First-principles data

Task: estimate the DFT-r2SCAN result for BaCu4SeS2 in P4/mmm.
Answer: volume of the conventional unit cell (8 atoms) 143.9 Å³

Q: What does rVV10 give for nickel oxide in P4/nmm?
A: The unit cell volume is 43.26 Å³, the number of atoms in the cell is 4 and the volume per atom is 10.82 Å³.

Task: estimate the SevenNet-l3i5 (machine-learned potential) result for PbSrCuO3 in Imm2.
Answer: cell volume (Z = 2) 182.2 Å³

Q: What does r2SCAN+SOC give for Zn2Ge2P3Sb in C2?
A: The unit cell volume is 348.8 Å³ and the number of formula units Z is 2.

Task: estimate the DFT-r2SCAN result for LiCaVO4 in Cmcm.
Answer: conventional cell volume 356.7 Å³ and number of atoms in the cell 28

Task: estimate the DFT-r2SCAN result for Sm2Au10Al13 in I-4m2.
Answer: cell volume V 951.0 Å³ and number of formula units Z 2

Q: What does DFT-PBE give for BiSbS3 in C2?
A: The unit cell volume (20 atoms) is 577.1 Å³.

Q: What does DFT-r2SCAN give for potassium bismuthate in R-3c?
A: The unit cell volume (hexagonal axes, Z = 6) is 437.4 Å³.

Task: estimate the DFT-PBE result for NbVO5 in Pmn21.
Answer: cell volume V 189.0 Å³, number of atoms in the cell 14 and volume per atom 13.50 Å³

Task: estimate the PET-OMat-S (machine-learned potential) result for PbFe2HfO6 in R3.
Answer: unit-cell volume (hexagonal axes, Z = 3) 374.0 Å³

Task: estimate the DFT-r2SCAN result for TiNbN2 in P63/mmc.
Answer: unit cell volume (Z = 2) 80.72 Å³

Task: estimate the r2SCAN+rVV10 result for MnVTe3 in P21/m.
Answer: unit cell volume (10 atoms) 252.7 Å³

Task: estimate the DFT-r2SCAN result for YTa3O9 in P21/m.
Answer: volume of the conventional unit cell 321.9 Å³ and number of formula units Z 2

Task: estimate the DFT-r2SCAN result for Sr3LaRuZnO8 in Amm2.
Answer: unit cell volume 389.0 Å³ and number of atoms in the cell 28

Task: estimate the DFT-PBEsol result for Mo2GaC MAX phase in P63/mmc.
Answer: conventional cell volume (8 atoms) 104.0 Å³ and volume per atom 13.01 Å³

Q: What does MACE-MPA-0 (machine-learned potential) give for Ti3CN2 in P-3m1?
A: The cell volume (6 atoms) is 58.53 Å³ and the volume per atom is 9.755 Å³.

Q: What does DFT-PBEsol give for CuNi3Al6 in Amm2?
A: The volume of the unit cell (20 atoms) is 254.6 Å³.

Task: estimate the GFN1-xTB (tight binding) result for Ga2AlAs3 in Cmc21.
Answer: unit cell volume 557.0 Å³ and number of atoms in the cell 24

Task: estimate the PET-MAD-S 1.6 (machine-learned potential) result for Al2B4P5N in Cm.
Answer: unit cell volume (24 atoms) 307.0 Å³

Task: estimate the DFT-r2SCAN result for BaCuAuGe2 in I-4m2.
Answer: unit-cell volume 215.0 Å³ and number of atoms in the cell 10

Q: What does PBEsol+SOC give for Be2CdHgSe4 in I-4?
A: The conventional cell volume is 347.0 Å³ and the number of formula units Z is 2.

Q: What does rev-vdW-DF2 give for ScB2N3 in P63/mcm?
A: The volume of the unit cell is 158.9 Å³ and the number of atoms in the cell is 12.

Task: estimate the PET-MAD-S 1.6 (machine-learned potential) result for NaSrAs in P-62m.
Answer: unit cell volume 243.4 Å³ and number of formula units Z 3

Task: estimate the rev-vdW-DF2 result for MgGa2SnN4 in Pmn21.
Answer: volume of the unit cell 205.0 Å³ and number of atoms in the cell 16

Task: estimate the DFT-r2SCAN result for Ca4AgAu3P4 in Imm2.
Answer: cell volume V (24 atoms) 499.1 Å³

Q: What does DFT-r2SCAN give for SrZn2MoN4 in I-42m?
A: The cell volume (16 atoms) is 214.9 Å³.

Q: What does DFT-PBEsol give for Ta2PtNiCu2Al2 in P-4m2?
A: The unit cell volume is 112.5 Å³ and the number of atoms in the cell is 8.

Q: What does DFT-PBE give for CaF2-type nickel disilicide?
A: The volume of the conventional unit cell is 161.4 Å³ and the number of atoms in the cell is 12.

Task: estimate the RPBE result for thallium tantalum selenide in I-43m.
Answer: unit cell volume (Z = 2) 572.2 Å³

Q: What does r2SCAN+rVV10 give for HfZrSnO5 in P21/c?
A: The cell volume V is 428.8 Å³ and the number of atoms in the cell is 32.

Task: estimate the r2SCAN+U result for NiMnF4 in Cmmm.
Answer: unit cell volume 145.4 Å³, number of formula units Z 2 and volume per atom 12.12 Å³

Task: estimate the DFT-PBEsol result for MgYRh2Sn2 in C2/m.
Answer: cell volume (12 atoms) 234.5 Å³ and volume per atom 19.54 Å³